Computed values

Co3Ir (P63/mmc); r2SCAN; d ln M/d ln V: 0.67; bulk modulus −V(∂P/∂V): 245 GPa